Simulation summary

According to r2SCAN+rVV10, the niobium nitride (10-10) (P-6m2)/TiTc(110) (Pm-3m) interface has a work of separation per unit area of 4.40 J m-2, a minimum interfacial distance of 1.95 angstrom and an interfacial contact potential of 0.74 eV.
At the r2SCAN+rVV10 level, the scandium(III) sulfide (001) (Fddd)/InGaSb2(100) (P-4m2) [zincblende (110)] interface shows a work of separation per unit area of 0.38 J m-2, a minimum interfacial distance of 2.68 angstrom and an interfacial dipole shift of -0.02 eV.
According to r2SCAN+rVV10, the palladium(100) (Fm-3m)/beryllium aluminate (100) (Pnma) interface (remark: this method failed a lab check: work of separation) has a work of separation per unit area of 1.79 J m-2.
According to r2SCAN+rVV10, two-layer InSe (remark: this method failed a lab check: work of separation) has a separation energy per unit area of 0.241 J m-2.
According to r2SCAN+rVV10, the cesium hydride (100) (Fm-3m)/copper gallium sulfide (110) (I-42d) interface has a work of separation per unit area of 0.497 J m-2, a minimum interfacial distance of 1.58 angstrom and an interfacial dipole shift of -1.49 eV.
At the r2SCAN+rVV10 level, the BaMg2P2(0001) (P-3m1)/praseodymium(III) oxide (0001) (P-3m1) interface shows a work of separation per unit area of 1.13 J m-2, a minimum interfacial distance of 2.00 angstrom and an interfacial dipole shift of 0.279 eV.
According to r2SCAN+rVV10, bilayer ZnSeO3(H2O) has a separation energy per unit area of 0.25 J m-2, an interfacial shear stiffness of 30.8 GPa/nm and a vdW gap between facing atomic planes of 2.533 angstrom.
At the r2SCAN+rVV10 level, the calcium(100) (Fm-3m)/NbRuSb(100) (F-43m) interface (remark: this method failed a lab check: work of separation) shows a work of separation per unit area of 2.10 J m-2.
According to r2SCAN+rVV10, the thorium oxyselenide (001) (P4/nmm)/SrZnF4(001) (I41/a) interface has a work of separation per unit area of 0.84 J m-2, a minimum interfacial distance of 2.68 angstrom and an interfacial dipole shift of 0.70 eV.
At the r2SCAN+rVV10 level, the HfW2(110) (Fd-3m)/nickel disilicide (110) (Fm-3m) interface shows a work of separation per unit area of 4.36 J m-2, a minimum interfacial distance of 2.48 angstrom and an interfacial contact potential of -0.549 eV.
According to r2SCAN+rVV10, P4/mmm TiAl(001) on P4/nmm CaHBr(001) (remark: this method failed a lab check: work of separation) has a work of separation per unit area of 0.68 J m-2.
At the r2SCAN+rVV10 level, the rubidium oxide (111) (Fm-3m)/sodium phosphide (0001) (P63/mmc) interface shows a work of separation per unit area of 0.721 J m-2, a minimum interfacial distance of 2.36 angstrom and an interfacial dipole shift of -1.88 eV.
According to r2SCAN+rVV10, R-3m NaErS2(10-14) on F-43m ZnS(110) has a work of separation per unit area of 0.708 J m-2, a minimum interfacial distance of 2.43 angstrom and an interfacial dipole shift of -1.45 eV.
At the r2SCAN+rVV10 level, the platinum(111) (Fm-3m)/potassium chloride (100) (Fm-3m) interface, coincidence cell 2 (remark: this method failed a lab check: work of separation) shows a work of separation per unit area of 0.509 J m-2.
According to r2SCAN+rVV10, the titanium dioxide (101) (I41/amd)/iron diarsenide (010) (Pnnm) interface has a work of separation per unit area of 0.716 J m-2, a minimum interfacial distance of 2.15 angstrom and an interfacial dipole shift of 0.469 eV.
According to r2SCAN+rVV10, the hafnium(0001) (P63/mmc)/Ca3Ti2O7(100) (Cmc21) interface (remark: this method failed a lab check: work of separation) has a work of separation per unit area of 1.91 J m-2.
According to r2SCAN+rVV10, the yttrium sesquicarbide (100) (I-43d)/Cu2ZnGeTe4(001) (I-4) interface (remark: this method failed a lab check: work of separation) has a work of separation per unit area of 2.23 J m-2.
At the r2SCAN+rVV10 level, Fm-3m CaF2(110) on Pm-3m SrTiO3(110) shows a work of separation per unit area of 0.946 J m-2, a minimum interfacial distance of 2.24 angstrom and an interfacial dipole shift of -1.41 eV.
According to r2SCAN+rVV10, the beryllium selenide (110) (F-43m)/zirconia(110) (Fm-3m) interface has a work of separation per unit area of 1.70 J m-2, a minimum interfacial distance of 1.59 angstrom and an interfacial dipole shift of 3.04 eV.
According to r2SCAN+rVV10, the silver(100) (Fm-3m)/lithium bromide (100) (Fm-3m) interface (remark: this method failed a lab check: work of separation) has a work of separation per unit area of 0.406 J m-2.
At the r2SCAN+rVV10 level, the MnIr(110) (P4/mmm)/cadmium sulfide (10-10) (P63mc) interface (remark: this method failed a lab check: work of separation) shows a work of separation per unit area of 1.76 J m-2.
At the r2SCAN+rVV10 level, the platinum(100) (Fm-3m)/HgIn(01-12) (R-3m) interface, coincidence cell 2 shows a work of separation per unit area of 3.33 J m-2, a minimum interfacial distance of 2.69 angstrom and an interfacial contact potential of 1.77 eV.
At the r2SCAN+rVV10 level, the platinum(110) (Fm-3m)/calcium tungstate (112) (I41/a) interface, coincidence cell 3 (remark: this method failed a lab check: work of separation) shows a work of separation per unit area of 0.852 J m-2.
According to r2SCAN+rVV10, the hafnium nitride (100) (Fm-3m)/NdCd(110) (Pm-3m) interface has a work of separation per unit area of 2.05 J m-2, a minimum interfacial distance of 2.66 angstrom and an interfacial contact potential of -1.32 eV.
At the r2SCAN+rVV10 level, the zinc sulfide (110) (F-43m)/neodymium diselenide (100) (P21/c) interface shows a work of separation per unit area of 0.315 J m-2, a minimum interfacial distance of 2.67 angstrom and an interfacial dipole shift of 0.483 eV.
According to r2SCAN+rVV10, the platinum manganese (001) (P4/mmm)/hafnium dihydride (101) (I4/mmm) interface has a work of separation per unit area of 3.69 J m-2, a minimum interfacial distance of 2.45 angstrom and an interfacial contact potential of 1.38 eV.
At the r2SCAN+rVV10 level, the rubidium iodate (11-20) (R3m)/copper gallium diselenide (110) (I-42d) interface shows a work of separation per unit area of 0.490 J m-2, a minimum interfacial distance of 1.96 angstrom and an interfacial dipole shift of -1.24 eV.
At the r2SCAN+rVV10 level, P63/mmc Hf(0001) on Im-3m Ra(100), fit 3 shows a work of separation per unit area of 1.34 J m-2, a minimum interfacial distance of 3.12 angstrom and an interfacial contact potential of 2.26 eV.
At the r2SCAN+rVV10 level, Im-3m W(111) on F-43m AlSb(111)B, fit 3 (remark: this method failed a lab check: work of separation) shows a work of separation per unit area of 3.73 J m-2.
According to r2SCAN+rVV10, the LaRh(010) (Cmcm)/HoRh(110) (Pm-3m) interface has a work of separation per unit area of 1.86 J m-2, a minimum interfacial distance of 2.86 angstrom and an interfacial contact potential of -0.897 eV.
At the r2SCAN+rVV10 level, Fm-3m Pt(111) on P4/mmm FePt(101) shows a work of separation per unit area of 4.25 J m-2, a minimum interfacial distance of 2.68 angstrom and an interfacial contact potential of 0.944 eV.
According to r2SCAN+rVV10, the cadmium telluride (100) (F-43m)/AgScO2(01-12) (R-3m) interface has a work of separation per unit area of 0.64 J m-2, a minimum interfacial distance of 2.26 angstrom and an interfacial dipole shift of 0.63 eV.